Simulation summary

PET-OMat (a learned potential that was trained on PBE), at its own relaxed structure and not DFT's run on ErSi in Cmcm finished: volume of the conventional unit cell = 168.2 Å³, number of atoms in the cell = 8
GGA-PBEsol run on orthorhombic TiVSi4 in F222 finished: volume of the conventional unit cell (Z = 4) = 313.9 Å³
GGA-PBEsol run on rhombohedral Ga3Al2P3Sb2 in R3m finished: volume of the conventional unit cell (hexagonal axes) = 706.1 Å³, number of formula units Z = 3, volume per atom = 23.54 Å³
r²SCAN+U run on triclinic ZnFe2V3O11 in P-1 finished: volume of the conventional unit cell = 417.5 Å³, number of atoms in the cell = 34